DFT results

Task: estimate the r2SCAN+rVV10 shifted to the HSE06 gap result for Bi2Ba4O (space group I4/mmm, tetragonal).
Answer: calculated onset above band gap 0.02 eV, onset of direct absorption at 10 per μm 1.91 eV, direct absorption at 589 nm 15 per μm and efficiency of an ideal solar cell 0.5 μm thick by direct absorption 30.7 %

Q: What does r2SCAN+rVV10 shifted to the HSE06 gap give for Zn2KRbSb2 (space group P-3m1, trigonal)?
A: The calculated onset above band gap is 0.02 eV, the onset of direct absorption at 10 per μm is 1.60 eV, the direct absorption at 589 nm is 11 per μm and the efficiency of an ideal solar cell 0.5 μm thick by direct absorption is 32.7 %.

Q: What does r2SCAN+rVV10 shifted to the HSE06 gap give for AuRb2SbS4 (space group Pbcm, orthorhombic)?
A: The calculated onset above band gap is 0.11 eV, the onset of direct absorption at 10 per μm is 3.69 eV, the direct absorption at 589 nm is 0.00 per μm and the efficiency of an ideal solar cell 0.5 μm thick by direct absorption is 11.6 %.

Task: estimate the r2SCAN shifted to the HSE06 gap result for PaCrO5 (space group C2, monoclinic).
Answer: calculated onset above band gap 0.25 eV, onset of direct absorption at 10 per μm 2.79 eV, direct absorption at 589 nm 0.00 per μm and efficiency of an ideal solar cell 0.5 μm thick by direct absorption 15.9 %

Q: What does r2SCAN+rVV10 shifted to the HSE06 gap give for GaAuCd2Te4 (space group I-42m, tetragonal)?
A: The calculated onset above band gap is 0.12 eV, the onset of direct absorption at 10 per μm is 2.11 eV, the direct absorption at 589 nm is 9.8 per μm and the efficiency of an ideal solar cell 0.5 μm thick by direct absorption is 26.4 %.

Task: estimate the r2SCAN+rVV10 shifted to the HSE06 gap result for RhCs2OCl5 (space group Cmcm, orthorhombic).
Answer: calculated onset above band gap 0.12 eV, onset of direct absorption at 10 per μm 3.01 eV, direct absorption at 589 nm 0.00 per μm and efficiency of an ideal solar cell 0.5 μm thick by direct absorption 8.3 %

Q: What does r2SCAN+rVV10 shifted to the HSE06 gap give for Rb2SeS (space group Cmcm)?
A: The calculated onset above band gap is 0.44 eV, the onset of direct absorption at 10 per μm is 5.06 eV, the direct absorption at 589 nm is 0.34 per μm and the efficiency of an ideal solar cell 0.5 μm thick by direct absorption is 13.5 %.

Q: What does r2SCAN shifted to the HSE06 gap give for Ba3MgGe2 (space group Ibam)?
A: The calculated onset above band gap is 0.25 eV, the onset of direct absorption at 10 per μm is 1.19 eV, the direct absorption at 589 nm is 68 per μm and the efficiency of an ideal solar cell 0.5 μm thick by direct absorption is 11.0 %.

Task: estimate the r2SCAN shifted to the HSE06 gap result for U2PaO8 (space group Pmma, orthorhombic).
Answer: calculated onset above band gap 0.00 eV, onset of direct absorption at 10 per μm 2.59 eV, direct absorption at 589 nm 0.00 per μm and efficiency of an ideal solar cell 0.5 μm thick by direct absorption 6.3 %

Q: What does r2SCAN shifted to the HSE06 gap give for Al3GdEuO7 (space group P21, monoclinic)?
A: The calculated onset above band gap is 0.17 eV, the onset of direct absorption at 10 per μm is 2.29 eV, the direct absorption at 589 nm is 0.47 per μm and the efficiency of an ideal solar cell 0.5 μm thick by direct absorption is 16.0 %.

Q: What does r2SCAN+rVV10 shifted to the HSE06 gap give for Bi2Se3 (space group P-3m1, trigonal)?
A: The calculated onset above band gap is 0.44 eV, the onset of direct absorption at 10 per μm is 2.04 eV, the direct absorption at 589 nm is 16 per μm and the efficiency of an ideal solar cell 0.5 μm thick by direct absorption is 21.9 %.

Task: estimate the r2SCAN+U shifted to the HSE06 gap result for In2CrVO6 (space group R3).
Answer: calculated onset above band gap 0.30 eV, onset of direct absorption at 10 per μm 3.88 eV, direct absorption at 589 nm 0.00 per μm and efficiency of an ideal solar cell 0.5 μm thick by direct absorption 4.8 %

Q: What does r2SCAN shifted to the HSE06 gap + SOC give for Np3Tl2LiO12 (space group R-3m, rhombohedral)?
A: The calculated onset above band gap is 0.27 eV, the onset of direct absorption at 10 per μm is 3.12 eV, the direct absorption at 589 nm is 0.00 per μm and the efficiency of an ideal solar cell 0.5 μm thick by direct absorption is 12.7 %.

Q: What does r2SCAN+U+rVV10 shifted to the HSE06 gap give for CrInF4 (space group C2/m, monoclinic)?
A: The calculated onset above band gap is 0.41 eV, the onset of direct absorption at 10 per μm is 3.52 eV, the direct absorption at 589 nm is 0.00 per μm and the efficiency of an ideal solar cell 0.5 μm thick by direct absorption is 11.6 %.

Task: estimate the r2SCAN shifted to the HSE06 gap + SOC result for KLuPo2 (space group R-3m).
Answer: calculated onset above band gap 0.59 eV, onset of direct absorption at 10 per μm 1.95 eV, direct absorption at 589 nm 23 per μm and efficiency of an ideal solar cell 0.5 μm thick by direct absorption 17.1 %

Task: estimate the r2SCAN shifted to the HSE06 gap + SOC result for BaTeCl6 (space group C2/m).
Answer: calculated onset above band gap 0.02 eV, onset of direct absorption at 10 per μm 2.80 eV, direct absorption at 589 nm 0.00 per μm and efficiency of an ideal solar cell 0.5 μm thick by direct absorption 13.0 %

Task: estimate the r2SCAN+rVV10 shifted to the HSE06 gap result for BiCa2Ba2SbSe (space group I4mm, tetragonal).
Answer: calculated onset above band gap 0.07 eV, onset of direct absorption at 10 per μm 1.85 eV, direct absorption at 589 nm 21 per μm and efficiency of an ideal solar cell 0.5 μm thick by direct absorption 28.4 %

Q: What does r2SCAN shifted to the HSE06 gap give for YbCN2 (space group Pnma)?
A: The calculated onset above band gap is 0.14 eV, the onset of direct absorption at 10 per μm is 2.68 eV, the direct absorption at 589 nm is 0.00 per μm and the efficiency of an ideal solar cell 0.5 μm thick by direct absorption is 10.6 %.

Q: What does r2SCAN+U shifted to the HSE06 gap give for ThCr2CsO8 (space group P-1, triclinic)?
A: The calculated onset above band gap is 0.16 eV, the onset of direct absorption at 10 per μm is 2.23 eV, the direct absorption at 589 nm is 0.49 per μm and the efficiency of an ideal solar cell 0.5 μm thick by direct absorption is 12.3 %.

Q: What does r2SCAN+U shifted to the HSE06 gap give for V2NaO4 (space group Pmc21, orthorhombic)?
A: The calculated onset above band gap is 0.06 eV, the onset of direct absorption at 10 per μm is 1.68 eV, the direct absorption at 589 nm is 44 per μm and the efficiency of an ideal solar cell 0.5 μm thick by direct absorption is 30.2 %.

Task: estimate the r2SCAN+rVV10 shifted to the HSE06 gap result for Sc2IBr2 (space group C2/m, monoclinic).
Answer: calculated onset above band gap 0.22 eV, onset of direct absorption at 10 per μm 1.50 eV, direct absorption at 589 nm 18 per μm and efficiency of an ideal solar cell 0.5 μm thick by direct absorption 24.8 %

Task: estimate the r2SCAN shifted to the HSE06 gap result for Mn3Gd2Sb4S12 (space group P-1, triclinic).
Answer: calculated onset above band gap 0.35 eV, onset of direct absorption at 10 per μm 2.51 eV, direct absorption at 589 nm 1.5 per μm and efficiency of an ideal solar cell 0.5 μm thick by direct absorption 16.7 %

Q: What does r2SCAN+rVV10 shifted to the HSE06 gap give for K2NaInSb2 (space group Cmce)?
A: The calculated onset above band gap is 0.12 eV, the onset of direct absorption at 10 per μm is 2.00 eV, the direct absorption at 589 nm is 19 per μm and the efficiency of an ideal solar cell 0.5 μm thick by direct absorption is 29.5 %.

Task: estimate the r2SCAN+U+rVV10 shifted to the HSE06 gap result for Fe2HBr6 (space group P-1, triclinic).
Answer: calculated onset above band gap 0.10 eV, onset of direct absorption at 10 per μm 3.02 eV, direct absorption at 589 nm 0.00 per μm and efficiency of an ideal solar cell 0.5 μm thick by direct absorption 18.2 %

Task: estimate the r2SCAN+rVV10 shifted to the HSE06 gap result for Rb6O2BrCl (space group Cmmm, orthorhombic).
Answer: calculated onset above band gap 0.08 eV, onset of direct absorption at 10 per μm 4.74 eV, direct absorption at 589 nm 2.0 per μm and efficiency of an ideal solar cell 0.5 μm thick by direct absorption 21.3 %

Q: What does r2SCAN+rVV10 shifted to the HSE06 gap give for AgZrBr6 (space group C2/m)?
A: The calculated onset above band gap is 0.08 eV, the onset of direct absorption at 10 per μm is 1.04 eV, the direct absorption at 589 nm is 3.7 per μm and the efficiency of an ideal solar cell 0.5 μm thick by direct absorption is 27.8 %.

Q: What does r2SCAN+rVV10 shifted to the HSE06 gap give for AgCsSeBr6 (space group P312, trigonal)?
A: The calculated onset above band gap is 0.02 eV, the onset of direct absorption at 10 per μm is 2.68 eV, the direct absorption at 589 nm is 0.00 per μm and the efficiency of an ideal solar cell 0.5 μm thick by direct absorption is 8.2 %.

Task: estimate the r2SCAN+U shifted to the HSE06 gap result for TiCr2Li3O6 (space group P-1, triclinic).
Answer: calculated onset above band gap 0.23 eV, onset of direct absorption at 10 per μm 3.20 eV, direct absorption at 589 nm 0.00 per μm and efficiency of an ideal solar cell 0.5 μm thick by direct absorption 12.0 %

Task: estimate the r2SCAN+rVV10 shifted to the HSE06 gap result for AuSbSe2 (space group R-3m, rhombohedral).
Answer: calculated onset above band gap 0.97 eV, onset of direct absorption at 10 per μm 2.05 eV, direct absorption at 589 nm 13 per μm and efficiency of an ideal solar cell 0.5 μm thick by direct absorption 9.4 %

Task: estimate the r2SCAN+rVV10 shifted to the HSE06 gap result for AgAtCl2 (space group C2/m).
Answer: calculated onset above band gap 0.19 eV, onset of direct absorption at 10 per μm 2.96 eV, direct absorption at 589 nm 3.2 per μm and efficiency of an ideal solar cell 0.5 μm thick by direct absorption 24.8 %

Q: What does r2SCAN+U+rVV10 shifted to the HSE06 gap give for FePdCl6 (space group C2/c)?
A: The calculated onset above band gap is 0.04 eV, the onset of direct absorption at 10 per μm is 2.90 eV, the direct absorption at 589 nm is 1.6 per μm and the efficiency of an ideal solar cell 0.5 μm thick by direct absorption is 18.4 %.

Q: What does r2SCAN+rVV10 shifted to the HSE06 gap give for MoFeCs2S4 (space group Fddd, orthorhombic)?
A: The calculated onset above band gap is 0.02 eV, the onset of direct absorption at 10 per μm is 1.91 eV, the direct absorption at 589 nm is 5.1 per μm and the efficiency of an ideal solar cell 0.5 μm thick by direct absorption is 30.1 %.